We ran r²SCAN on rhombohedral Al1 Ba1 Pd1 Zn1 (space group R3m) and found that its resistivity times mean free path along worst axis is 45.9 ×10⁻¹⁶ Ω m².

We ran r²SCAN on orthorhombic B2 Nb1 Ni1 (space group Pnma) and found that its resistivity times mean free path along worst axis is 14.5 ×10⁻¹⁶ Ω m².

When orthorhombic B2 Ni2 Ta1 (space group Cmc21) is calculated with r²SCAN, the resistivity times mean free path along worst axis is 24.4 ×10⁻¹⁶ Ω m².

When monoclinic Nb2 Pt1 S2 Se4 (space group C2/m) is calculated with r2SCAN+rVV10, the resistivity times mean free path along worst axis is 970 ×10⁻¹⁶ Ω m².

We ran r²SCAN on monoclinic Gd5 Ru2 (space group C2/c) and found that its resistivity times mean free path along worst axis is 39.4 ×10⁻¹⁶ Ω m² and its spin polarisation of current is 2 %.

We ran r²SCAN on CoPtSi4 (space group P4/mmm) and found that its resistivity times mean free path along worst axis is 19.4 ×10⁻¹⁶ Ω m².

When tetragonal Cu2 O4 Sb2 Se2 Y1 (space group I4/mmm) is calculated with r2SCAN+rVV10, the resistivity times mean free path along worst axis is 445 ×10⁻¹⁶ Ω m².

When tetragonal Ge1 Ir4 Sb3 Sr2 (space group P-4m2) is calculated with r²SCAN, the resistivity times mean free path along worst axis is 133 ×10⁻¹⁶ Ω m².

We ran r²SCAN on tetragonal Ga1 Ge1 Rh4 Sc2 (space group P4/mmm) and found that its resistivity times mean free path along worst axis is 28.1 ×10⁻¹⁶ Ω m².

When tetragonal Ge2 La1 Ta1 Ti1 (space group I-4m2) is calculated with r²SCAN, the resistivity times mean free path along worst axis is 22.2 ×10⁻¹⁶ Ω m².

When tetragonal Ba1 Ge1 Mg2 (space group P4/nmm) is calculated with r²SCAN, the resistivity times mean free path along worst axis is 285 ×10⁻¹⁶ Ω m².

We ran r²SCAN on NbRu3Ga2 (space group P4/mmm) and found that its resistivity times mean free path along worst axis is 16.8 ×10⁻¹⁶ Ω m².

We ran r²SCAN on trigonal Pd2 Pt1 Sc3 (space group P-3m1) and found that its resistivity times mean free path along worst axis is 10.7 ×10⁻¹⁶ Ω m².

When trigonal C1 N1 Sb1 Zr3 (space group P-3m1) is calculated with r²SCAN, the resistivity times mean free path along worst axis is 17.1 ×10⁻¹⁶ Ω m².

We ran r²SCAN on orthorhombic ordered AuIn1.5Ga4.5 (space group Immm) and found that its resistivity times mean free path along worst axis is 15.0 ×10⁻¹⁶ Ω m².

We ran r²SCAN on tetragonal ordered Ta0.8Nb0.2Ru (space group P4/mmm) and found that its resistivity times mean free path along worst axis is 16.1 ×10⁻¹⁶ Ω m² and its spin polarisation of current is 10 %.

When tetragonal Ag1 Ni4 Pd5 (space group P4/mmm) is calculated with r²SCAN, the resistivity times mean free path along worst axis is 14.1 ×10⁻¹⁶ Ω m² and the spin polarisation of current is 47 %.

We ran r²SCAN on tetragonal Ga2 Mg1 Sn2 (space group P4/mbm) and found that its resistivity times mean free path along worst axis is 11.8 ×10⁻¹⁶ Ω m².

When orthorhombic O2 Ru1 (space group Pbcn) is calculated with r²SCAN, the resistivity times mean free path along worst axis is 307 ×10⁻¹⁶ Ω m².

When Sc2Ti2Sn2N (space group I4/mmm) is calculated with r²SCAN, the resistivity times mean free path along worst axis is 24.5 ×10⁻¹⁶ Ω m².

When monoclinic Ga2 Ir1 Ti3 (space group C2/c) is calculated with r²SCAN, the resistivity times mean free path along worst axis is 23.3 ×10⁻¹⁶ Ω m².

When Ba6Pt2Se (space group R3) is calculated with r²SCAN, the resistivity times mean free path along worst axis is 67.1 ×10⁻¹⁶ Ω m².

When monoclinic S1 Te1 Ti1 (space group P21/m) is calculated with r2SCAN+rVV10, the resistivity times mean free path along worst axis is 221 ×10⁻¹⁶ Ω m².

When orthorhombic In5 Mg1 Ni6 (space group Immm) is calculated with r²SCAN, the resistivity times mean free path along worst axis is 10.6 ×10⁻¹⁶ Ω m².

We ran r²SCAN on tetragonal Cr1 Ni9 V2 (space group P4/mmm) and found that its resistivity times mean free path along worst axis is 37.7 ×10⁻¹⁶ Ω m² and its spin polarisation of current is 29 %.

When orthorhombic Co6 Cr5 Ru1 (space group Cmmm) is calculated with r²SCAN, the resistivity times mean free path along worst axis is 13.1 ×10⁻¹⁶ Ω m² and the spin polarisation of current is 59 %.